formula, symmetry, case, method, remark, result
GaRh3Mg2, #65, -, r2SCAN meta-GGA, -, unscreened plasma energy of the conduction electrons 6.06 eV; smallest principal Drude plasma energy ħω_p 5.90 eV; lowest plasmon energy ħω_pl 17.94 eV; plasmonic figure of merit −ε′/ε″ at 633 nm 0.19; absorptance averaged over the solar spectrum in the opaque limit 37 %; T_vis of a 10 nm film 31 %
C12H12N2Te2, #2, -, r2SCAN+rVV10 shifted to the HSE06 gap, -, n(0) 2.02; optical permittivity ε_opt 4.08; index of refraction n for 589 nm light 2.21; long-wavelength birefringence 0.525; birefringence Δn at 589 nm 0.633; photon energy at which the direct absorption coefficient reaches 1 μm⁻¹ 2.16 eV
Ni3La3Si, #12, -, r2SCAN meta-GGA, -, "CIELAB lightness 79; colour parameter a* 0.00; CIELAB yellow-blue coordinate b* 1; CIE 1976 a,b chroma 1"
congolite (iron chlorine boracite), -, -, r2SCAN+U, -, ratio of bulk to shear moduli (K/G) 1.67; speed of sound (longitudinal) 8.60 km s⁻¹; transverse sound velocity 4.97 km s⁻¹; Debye velocity 5.51 km s⁻¹; Debye temperature (Θ_D) 777 K; minimum lattice thermal conductivity 2.3 W/m-K
FeDyBr, #166, -, r2SCAN meta-GGA, 4f moments left out; the magnetic order is undecided, magnetization M 0.39 μB per atom
Al2Pd2Mg, #127, -, r2SCAN meta-GGA, -, average net Bader charge per Mg atom 1.54 e; average net Bader charge per Pd atom -2.35 e; average net Bader charge per Al atom 1.58 e
titanium orthosilicate, #119, -, PBEsol+U, -, elastic stiffness coefficient c33 301.3 GPa; elastic stiffness coefficient c44 84.54 GPa; Poisson's ratio (Hill) 0.310; polycrystalline longitudinal sound velocity 9.383 km s⁻¹; transverse wave speed c_T in a polycrystalline solid 4.923 km s⁻¹; Debye temperature from elastic constants 754.4 K
InPt9Zr2, #123, -, r2SCAN meta-GGA, -, theoretical bandgap energy 0.00 eV
AlZnRuNi, #47, -, r2SCAN meta-GGA, -, nickel electric field gradient (V_zz) -1.99 ×10²¹ V/m²; quadrupole asymmetry parameter for nickel 0.18; abs(C_Q) for Ni 7.78 MHz; highest Ni NQR frequency 3.91 MHz; ruthenium electric field gradient (V_zz) -2.66 ×10²¹ V/m²; quadrupole asymmetry parameter for ruthenium 0.59
CaAg2V4O12, P4/nbm, -, r2SCAN meta-GGA, -, isochoric specific heat capacity (298 K) 0.547 kJ/(kg K)
Na2Ru(NO)(NO2)4(OH)·2H2O, #12, -, r2SCAN shifted to the HSE06 gap, -, n(0) 1.82; optical permittivity ε_opt 3.31; index of refraction n for 589 nm light 1.89; long-wavelength birefringence 0.393; birefringence Δn at 589 nm 0.454; reciprocal dispersive power 15
SrLaGa3, Cmcm, -, r2SCAN meta-GGA, -, reflectivity for light of wavelength 450 nm 46 %; reflectivity for light of wavelength 550 nm 48 %; reflectivity for light of wavelength 633 nm 48 %; reflectivity for light of wavelength 650 nm 48 %
In2O3, Pbcn, In vacancy, HSE06 hybrid DFT, -, (−3/−1) thermodynamic transition level above the valence band edge 2.06 eV; (−3/−1) thermodynamic transition level below the conduction band edge 0.41 eV
TmEr3Li4S8, #166, -, r2SCAN shifted to the HSE06 gap, 4f levels left out, photon energy at which the direct absorption coefficient reaches 1 μm⁻¹ 3.98 eV; theoretical absorption onset relative to the band gap 1.05 eV; photon energy at which the direct absorption coefficient reaches 10 μm⁻¹ 4.03 eV; direct optical absorption coefficient α at λ = 589 nm 0.00 per μm; ideal solar conversion efficiency of a 0.5 micron thick PV cell without phonon-assisted absorption 0.0 %
TiGeSi, #43, -, DFT (PBEsol), -, incompressibility 139 GPa
HfAg2Se3, #12, -, HSE06 hybrid DFT, -, theoretical E_g (direct) 1.644 eV
CuAl(001) [C2/m]/InSe(0001) [P-6m2] stack, -, -, r2SCAN+rVV10, -, closest atomic contact across the interface 2.44 Å; interfacial dipole energy 0.105 eV
ordered BaS0.2Se0.8, #71, "+2.4% strain along [010], no Poisson relaxation", r2SCAN meta-GGA, -, lowest ω_opt(Γ) (< 0 if imaginary) 49.28 1/cm; direction-averaged optical dielectric constant 4.629; long-wavelength refractive index n_∞ averaged over polarisation directions 2.152
BeHgTe2, #122, Te antisite on the Hg site (TeHg), r2SCAN+rVV10 with HSE06 band edges, -, (+1/+2) thermodynamic transition level above the valence band edge 0.09 eV; (+1/+2) thermodynamic transition level below the conduction band edge 1.81 eV; (0/+1) thermodynamic transition level above the valence band edge 0.44 eV; (0/+1) thermodynamic transition level below the conduction band edge 1.46 eV; (−1/0) thermodynamic transition level above the valence band edge 1.33 eV; (−1/0) thermodynamic transition level below the conduction band edge 0.57 eV
ScB2YN4, Pmm2, -, HSE06 hybrid DFT, -, theoretical E_g (direct) 1.273 eV
ZnFeY2C, #123, +3.6% uniaxial strain parallel to [110], AM05, -, lowest ω_opt(Γ) (< 0 if imaginary) -43.15 1/cm
Cd2HgS2Se, #156, -, HSE06 hybrid DFT, -, theoretical bandgap energy 0.96 eV
Ca6In5N, R-3c, -, r2SCAN meta-GGA, -, abs(C_Q) for N 0.104 MHz; highest N NQR frequency 0.078 MHz
C8H4MnO4, #13, -, r2SCAN+rVV10, -, C11 53.9 GPa; C12 12.3 GPa; C13 28.7 GPa; C22 26.3 GPa; C23 9.1 GPa; C33 50.0 GPa